DFT results

Crystal & Space group & System & Method & Remark & Result \\
\hline
orthorhombic ordered Hg$_{0.5}$Cd$_{0.5}$Te & Pmn2$_1$, no. 31 & interstitial tellurium ($\mathrm{Te_{i}}$), in the growth that favours it most & r2SCAN+rVV10 with HSE06 band edges & further charges may be stable & formation energy in the +2 charge state with the Fermi level at the valence band maximum 1.00 eV; formation energy in the +1 charge state with the Fermi level at the valence band maximum 1.20 eV; formation energy in the 0 charge state with the Fermi level at the valence band maximum 1.38 eV \\
monoclinic GeTa$_2$O$_6$ & Cc, no. 9 & substitutional titanium impurity at the tantalum site ($\mathrm{Ti_{Ta}}$), site 4a at 0.16 0.25 0.37, in the growth that favours it most & r2SCAN with HSE06 band edges & - & formation energy in the +1 charge state with the Fermi level at the valence band maximum 0.99 eV; formation energy in the 0 charge state with the Fermi level at the valence band maximum 1.14 eV; formation energy in the -1 charge state with the Fermi level at the valence band maximum 2.08 eV; formation energy in the -2 charge state with the Fermi level at the valence band maximum 4.86 eV \\
BaSi2-type BaGe$_2$ & - & substitutional nitrogen impurity at the germanium site ($\mathrm{N_{Ge}}$), site 4c at 0.2 0.25 0.46, in the growth that favours it most & r2SCAN with HSE06 band edges & - & formation energy in the +1 charge state with the Fermi level at the valence band maximum 1.20 eV; formation energy in the -1 charge state with the Fermi level at the valence band maximum 2.73 eV \\
LiNb3O8 & Cmcm & Li vacancy, in the growth that favours it most & r2SCAN with HSE06 band edges & - & formation energy in the +2 charge state with the Fermi level at the valence band maximum 0.58 eV; formation energy in the 0 charge state with the Fermi level at the valence band maximum 2.72 eV; formation energy in the -1 charge state with the Fermi level at the valence band maximum 3.63 eV \\
half-Heusler TaPtGa & - & platinum-site vacancy ($\mathrm{V_{Pt}}$), in the growth that favours it most & r2SCAN with HSE06 band edges & further charges may be stable & formation energy in the 0 charge state with the Fermi level at the valence band maximum 3.40 eV \\
cubic HgRh$_2$Se$_4$ & Fd$\bar{3}$m, no. 227 & substitutional bromine impurity at the selenium site ($\mathrm{Br_{Se}}$), in the growth that favours it most & r2SCAN with HSE06 band edges & further charges may be stable & formation energy in the +1 charge state with the Fermi level at the valence band maximum 0.15 eV; formation energy in the 0 charge state with the Fermi level at the valence band maximum 1.09 eV \\
CaHfTi2O7 & P-1 & Hf on Ca's site, site 2i at 0.25 0.5 0.5, in the growth that favours it most & r2SCAN with HSE06 band edges & further charges may be stable & formation energy in the +2 charge state with the Fermi level at the valence band maximum -7.12 eV; formation energy in the +1 charge state with the Fermi level at the valence band maximum -3.35 eV \\
ErBi2O4Cl & P4/mmm & Pm on Bi's site, in the growth that favours it most & r2SCAN with HSE06 band edges & - & formation energy in the 0 charge state with the Fermi level at the valence band maximum 0.10 eV \\
rhombohedral Ga$_7$Se$_{10}$ & R32, no. 155 & substitutional phosphorus impurity at the selenium site ($\mathrm{P_{Se}}$), site 18f at 0.03 0.47 0.39, in the growth that favours it most & r2SCAN+rVV10 with HSE06 band edges & - & formation energy in the +1 charge state with the Fermi level at the valence band maximum 0.87 eV; formation energy in the -1 charge state with the Fermi level at the valence band maximum 1.88 eV \\
tetragonal Na$_2$HgO$_2$ & I4/mmm, no. 139 & interstitial oxygen ($\mathrm{O_{i}}$), in the growth that favours it most & r2SCAN with HSE06 band edges & - & formation energy in the +1 charge state with the Fermi level at the valence band maximum 2.45 eV; formation energy in the 0 charge state with the Fermi level at the valence band maximum 2.25 eV; formation energy in the -1 charge state with the Fermi level at the valence band maximum 3.63 eV; formation energy in the -2 charge state with the Fermi level at the valence band maximum 5.93 eV \\
perovskite BaZrS$_3$ & Pnma, no. 62 & sulfur-site vacancy ($\mathrm{V_{S}}$), site 4c at 0.5 0.25 0.56, in the growth that favours it most & r2SCAN+rVV10 with HSE06 band edges & further charges may be stable & formation energy in the +2 charge state with the Fermi level at the valence band maximum -2.42 eV; formation energy in the +1 charge state with the Fermi level at the valence band maximum -0.62 eV; formation energy in the 0 charge state with the Fermi level at the valence band maximum 1.19 eV \\
tetragonal TbBi$_2$O$_4$Br & P4/mmm, no. 123 & substitutional zirconium impurity at the terbium site ($\mathrm{Zr_{Tb}}$), in the growth that favours it most & r2SCAN with HSE06 band edges & - & formation energy in the +1 charge state with the Fermi level at the valence band maximum -1.77 eV; formation energy in the 0 charge state with the Fermi level at the valence band maximum 0.50 eV \\
rhombohedral Ag$_3$NSeO$_3$ & R3c, no. 161 & antisite oxygen on the nitrogen sublattice ($\mathrm{O_{N}}$), in equilibrium with the phases into which the crystal would decompose & r2SCAN with HSE06 band edges & further charges may be stable; Its formation energy is below zero at every Fermi level, so either the crystal takes up this defect in bulk, or a competing phase that would limit it isn't listed & formation energy in the +1 charge state with the Fermi level at the valence band maximum -2.08 eV \\
valentinite (Sb$_2$O$_3$) & - & substitutional tin impurity at the antimony site ($\mathrm{Sn_{Sb}}$), in the growth that favours it most & r2SCAN with HSE06 band edges & - & formation energy in the 0 charge state with the Fermi level at the valence band maximum 1.50 eV; formation energy in the -1 charge state with the Fermi level at the valence band maximum 2.49 eV \\
monoclinic BiSb$_3$Se$_6$ & P2$_1$/m, no. 11 & bismuth-site vacancy ($\mathrm{V_{Bi}}$), in the growth that favours it most & r2SCAN+rVV10 with HSE06 band edges & further charges may be stable & formation energy in the +1 charge state with the Fermi level at the valence band maximum 0.91 eV; formation energy in the -3 charge state with the Fermi level at the valence band maximum 1.17 eV \\
rhombohedral MgZnTeSe & R3m, no. 160 & substitutional chromium impurity at the magnesium site ($\mathrm{Cr_{Mg}}$), in the growth that favours it most & r2SCAN+rVV10 with HSE06 band edges & - & formation energy in the +2 charge state with the Fermi level at the valence band maximum 1.25 eV; formation energy in the +1 charge state with the Fermi level at the valence band maximum 0.51 eV; formation energy in the 0 charge state with the Fermi level at the valence band maximum 0.78 eV; formation energy in the -1 charge state with the Fermi level at the valence band maximum 2.30 eV \\
tetragonal Cu$_2$InBSe$_4$ & I$\bar{4}$, no. 82 & substitutional magnesium impurity at the indium site ($\mathrm{Mg_{In}}$), in the growth that favours it most & r2SCAN with HSE06 band edges & - & formation energy in the 0 charge state with the Fermi level at the valence band maximum 0.64 eV; formation energy in the -1 charge state with the Fermi level at the valence band maximum 0.72 eV \\
luzonite-type In$_{0.75}$Ga$_{0.25}$As & P$\bar{4}$3m, no. 215 & indium-site vacancy ($\mathrm{V_{In}}$), in the growth that favours it most & r2SCAN+rVV10 with HSE06 band edges & further charges may be stable & formation energy in the +3 charge state with the Fermi level at the valence band maximum 2.26 eV; formation energy in the +2 charge state with the Fermi level at the valence band maximum 2.41 eV; formation energy in the +1 charge state with the Fermi level at the valence band maximum 2.08 eV; formation energy in the -1 charge state with the Fermi level at the valence band maximum 3.57 eV; formation energy in the -2 charge state with the Fermi level at the valence band maximum 3.94 eV; formation energy in the -3 charge state with the Fermi level at the valence band maximum 4.34 eV \\
tetragonal Ba$_2$InO$_3$F & P4/nmm, no. 129 & antisite indium on the barium sublattice ($\mathrm{In_{Ba}}$), site 2c at 0.25 0.25 0.38, in the growth that favours it most & r2SCAN with HSE06 band edges & further charges may be stable & formation energy in the +1 charge state with the Fermi level at the valence band maximum -1.01 eV; formation energy in the 0 charge state with the Fermi level at the valence band maximum 1.24 eV; formation energy in the -1 charge state with the Fermi level at the valence band maximum 3.29 eV \\
majindeite (Mg$_2$Mo$_3$O$_8$) & - & magnesium-site vacancy ($\mathrm{V_{Mg}}$), site 2b at 1/3 2/3 0, in the growth that favours it most & r2SCAN with HSE06 band edges & - & formation energy in the -1 charge state with the Fermi level at the valence band maximum 3.74 eV; formation energy in the -2 charge state with the Fermi level at the valence band maximum 5.24 eV \\
A-type La$_2$O$_3$ & - & substitutional hafnium impurity at the lanthanum site ($\mathrm{Hf_{La}}$), in the growth that favours it most & r2SCAN with HSE06 band edges & - & formation energy in the +1 charge state with the Fermi level at the valence band maximum -3.16 eV \\
BaAu2SnS4 & C2221 & S vacancy, site 8c at 0.21 0.49 0.32, in the growth that favours it most & r2SCAN+rVV10 with HSE06 band edges & further charges may be stable & formation energy in the +1 charge state with the Fermi level at the valence band maximum 1.76 eV; formation energy in the 0 charge state with the Fermi level at the valence band maximum 1.36 eV \\
monoclinic Y$_3$ONS$_2$ & C2/m, no. 12 & substitutional fluorine impurity at the oxygen site ($\mathrm{F_{O}}$), in the growth that favours it most & r2SCAN with HSE06 band edges & further charges may be stable & formation energy in the +1 charge state with the Fermi level at the valence band maximum -2.73 eV \\
tetragonal MgHgCd$_2$S$_4$ & I$\bar{4}$2m, no. 121 & substitutional nitrogen impurity at the sulfur site ($\mathrm{N_{S}}$), in the growth that favours it most & r2SCAN+rVV10 with HSE06 band edges & - & formation energy in the +3 charge state with the Fermi level at the valence band maximum 3.04 eV; formation energy in the +2 charge state with the Fermi level at the valence band maximum 3.09 eV; formation energy in the +1 charge state with the Fermi level at the valence band maximum 3.50 eV; formation energy in the -1 charge state with the Fermi level at the valence band maximum 4.95 eV \\